Simulation summary

According to r2SCAN, from the Fermi surface, Zn₃GaAl₄ in R-3m, #166 has an average plasma frequency ωp of 10.15 eV.
According to r2SCAN with HSE06 band edges, carbon substituting for nitrogen (C_N) in Zr₃O₃N₂ in Cm, #8 (Wyck. 2a, frac. coords. 0.09 0 0.18, most defect-favoring growth limit) (remark: further charges may be stable) has a formation energy at the VBM for charge state +1 of 2.29 eV, a formation energy at the VBM for charge state 0 of 3.48 eV and a formation energy at the VBM for charge state -1 of 4.76 eV.
At the r2SCAN and r2SCAN+rVV10 level, CaSn₂O₃ in Pnma, #62 shows a maximum polar-mode LO frequency ωLO of 712 1/cm.
According to HSE06 + SOC, p-type carriers in Rb₂Se₃ in Cmc2₁, #36 has a peak thermoelectric power factor per relaxation time at 300 K of 8.4 ×10¹⁰ W/(m K² s), a peak thermoelectric power factor per relaxation time at 600 K of 11 ×10¹⁰ W/(m K² s) and a peak thermoelectric power factor per relaxation time at 900 K of 11 ×10¹⁰ W/(m K² s).
According to PBEsol, PbZnSnS₃ in P3m1, #156 has a D(E) averaged from about 0.2 eV below to about 0.2 eV above EF of 0.058 states/eV per atom.
At the r2SCAN level, hafnium monoboride (HfB) in Cmcm, #63 shows a 450 nm reflectance of 34 %, a 550 nm reflectance of 45 %, a 633 nm reflectance of 48 % and a 650 nm reflectance of 47 %.
At the r2SCAN+rVV10 level, CsAgTcCl6 in P-31c shows an energy above the hull (EAH) of 78 meV per atom, a cohesive energy of 3.32 eV per atom and a crystallographic density Dx of 3.14 g/cc.
According to r2SCAN+rVV10, Ba₂LaSnS₅ in Cmc2₁, #36 has an electric field gradient (EFG) Vzz at lanthanum nuclei of 8.38 ×10²¹ V/m², an asymmetry parameter η of the La EFG tensor of 0.30, an unsigned quadrupole coupling constant (QCC) of La of 41.7 MHz, a highest-frequency La NQR line of 8.86 MHz, an electric field gradient (EFG) Vzz at tin nuclei of 16.7 ×10²¹ V/m² and an asymmetry parameter η of the Sn EFG tensor of 0.84.
According to r2SCAN+rVV10, a film of LaSF(001) (P4/nmm) on PrSF(001) (P4/nmm), lattice match 2 has a W_sep of 0.278 J/m2, a shortest interatomic distance across the interface of 3.33 Å and a dipole-induced potential shift at the interface of -0.0162 eV.
According to r2SCAN, Y2Ni2Si3 in Cmcm has a real relative permittivity (n² − k²) at 633 nm of 5.0 and an imaginary part of the dielectric function at 633 nm of 19.
According to HSE06, Ra₄AcThMo₂O₁₂ in Cc, #9 (remark: the magnetic order is undecided) has a largest local moment of 0.58 μ_B, a saturation magnetization of 0.00 T and an energy of the lowest non-ferromagnetic order relative to the ferromagnetic state of 0.0 meV per magnetic atom.
At the PBEsol level, Ga₄Al₂N₃AsP₂ in R3, #146 shows a mean atomic volume of 15.6 A^3/atom.